- Sr$_3$Sc$_2$TeO$_9$ (#164), n-type carriers: r2SCAN + spin-orbit coupling highest power factor over relaxation time (300 K) 20 ×10¹⁰ W/(m K² s), highest power factor over relaxation time (600 K) 25 ×10¹⁰ W/(m K² s), highest power factor over relaxation time (900 K) 22 ×10¹⁰ W/(m K² s)
- Ba3ZrSn2O9 (P-3m1), electrons: HSE06 + spin-orbit coupling highest power factor over relaxation time (300 K) 2.5 ×10¹⁰ W/(m K² s), highest power factor over relaxation time (600 K) 6.8 ×10¹⁰ W/(m K² s), highest power factor over relaxation time (900 K) 12 ×10¹⁰ W/(m K² s)
- SrAu$_2$SnS$_4$ (#23), positive charge carriers (holes): r2SCAN + spin-orbit coupling (remark: The undoped crystal's own electrons and holes change the coefficient by 10 μV/K or more up to 10¹⁸ per cm³ at 900 K, and the second set's often at heavier doping and lower temperature too. Those values hang on the gap, and on giving electrons and holes the same relaxation time. r2SCAN usually makes a gap too narrow. HSE06 gives these bands a gap of 1.50 eV) highest power factor over relaxation time (300 K) 4.0 ×10¹⁰ W/(m K² s), highest power factor over relaxation time (600 K) 10 ×10¹⁰ W/(m K² s), highest power factor over relaxation time (900 K) 17 ×10¹⁰ W/(m K² s)
- ScSb$_3$Te$_6$ (#166), positive charge carriers (holes): r2SCAN + spin-orbit coupling (remark: The undoped crystal's own electrons and holes change the coefficient by 10 μV/K or more up to 10¹⁸ per cm³ at 600 K and up to 10¹⁹ at 900 K, and the second set's often at heavier doping and lower temperature too. Those values, of which some even have their sign reversed, hang on the gap, and on giving electrons and holes the same relaxation time. r2SCAN usually makes a gap too narrow. HSE06 gives these bands a gap of 0.87 eV) highest power factor over relaxation time (300 K) 18 ×10¹⁰ W/(m K² s), highest power factor over relaxation time (600 K) 29 ×10¹⁰ W/(m K² s), highest power factor over relaxation time (900 K) 34 ×10¹⁰ W/(m K² s)